| Formula | Space group | System | Method | Remark | Result |
|---|---|---|---|---|---|
| La<sub>2</sub>CoAu | R-3m | - | r2SCAN meta-GGA | - | ħω_p 3.24 eV; root-mean-square Fermi velocity 4.93 ×10⁵ m/s; resistivity–mean free path product (ρλ) 25.0 ×10⁻¹⁶ Ω m²; minimum plasma frequency 3.03 eV; largest intraband plasma frequency 3.61 eV; resistivity × MFP along the best axis 19.5 ×10⁻¹⁶ Ω m² |
| La4CuMn3P3O4Te | P4/nmm | - | r2SCAN meta-GGA | - | density 5.90 g/cm^3; energy above the lowest-energy combination of other phases 27 meV atom⁻¹; cohesive energy per atom 5.51 eV per atom |
| CdZn<sub>6</sub>S<sub>7</sub> | C2 | neutral missing zinc atom (site 3 of 3), 28-site supercell, all Δμ = 0 relative to the elemental phases | DFT-LDA | doubtful: it includes the strain energy of another functional's geometry | ΔE<sub>f</sub> 4.41 eV |
| chalcopyrite LiGaTe2 | I-42d | - | r2SCAN + spin-orbit coupling | - | intrinsic Seebeck coefficient along the a axis at 900 K 98 μV/K; undoped c-axis Seebeck coefficient at 900 K 350 μV/K |
| LuTe<sub>3</sub> | Cmcm | - | r2SCAN+rVV10 | - | volume-normalised absorption cross-section of a small spherical particle in water over 400–700 nm 22 μm²/μm³; volume-normalised absorption cross-section of a small spherical particle in water over 700–1350 nm 1.8 μm²/μm³ |
| BaAg<sub>6</sub>F<sub>12</sub>(10-11) surface | R-3m | half a layer of BaF<sub>2</sub> termination above F | r2SCAN meta-GGA | - | E<sub>surf</sub> 0.46 J/m² |
| V<sub>6</sub>CrPt | Amm2 | - | r2SCAN meta-GGA | - | G 75.8 GPa; elastic modulus 199 GPa; Poisson coefficient 0.31; density 8.66 g/cm^3; modulus of hydrostatic compression 178 GPa; universal anisotropy index (5G_V/G<sub>R</sub> + K<sub>V</sub>/K<sub>R</sub> − 6) 0.13 |
| Zr(AsO<sub>4</sub>)F | C2/m | at T = 300 K | r2SCAN meta-GGA | - | lattice heat conductivity 4.7 W m⁻¹ K⁻¹; lattice thermal conductivity κ<sub>pure</sub> of isotopically pure material 4.7 W m⁻¹ K⁻¹; lattice thermal conductivity at a crystallite size of 100 nm 3.6 W m⁻¹ K⁻¹; thermal diffusivity due to phonons 2.0 mm²/s; C<sub>V</sub> per unit volume 2.35 MJ/(m³ K); anharmonic phonon line width in % of frequency (heat-capacity-weighted average) 2.8 |
| SrHfSi3O9 | P-6c2 | O-site vacancy (V_{O}), Wyckoff position 6k (0.42, 0.29, 0.25) | DD-RSH-CAM | further charges may be stable | E(2+/0) - E<sub>VBM</sub> 4.50 eV; E<sub>CBM</sub> - E(2+/0) 4.44 eV |
| Pb<sub>2</sub>AlNbO<sub>6</sub> | Fm-3m | - | r2SCAN meta-GGA | - | bulk modulus 190 GPa |
| PbAlO(BO3) | Pbcn | - | r2SCAN meta-GGA | - | hull distance 0.0 meV atom⁻¹; cohesive energy per atom 5.96 eV per atom; density 6.23 g/cm^3; formation energy with SOC -2.494 eV per atom |
| NaV<sub>2</sub>O<sub>5</sub> | Pmmn | - | HSE06 hybrid DFT | - | maximum absolute local magnetic moment on V (atomic-sphere integration) 0.40 Bohr magnetons; maximum absolute local magnetic moment on O (atomic-sphere integration) 0.15 Bohr magnetons |
| La<sub>2</sub>CoPtGe<sub>4</sub> | Amm2 | - | r2SCAN meta-GGA | - | C44 57.8 GPa; C55 58.9 GPa; C66 41.2 GPa |
| ScSiBi<sub>4</sub> | P2<sub>1</sub>/m | - | r2SCAN+rVV10 | - | formation enthalpy -0.12 eV per atom |
| AlI<sub>2</sub>Cl | Cm | - | r2SCAN+rVV10 | - | hull distance 55 meV atom⁻¹; cohesive energy per atom 3.04 eV per atom; density 3.58 g/cm^3; formation energy with SOC -1.042 eV per atom |
| InSb<sub>2</sub>Se<sub>4</sub>(0001) surface | R-3m | - | r2SCAN+rVV10 | - | WF 4.78 eV |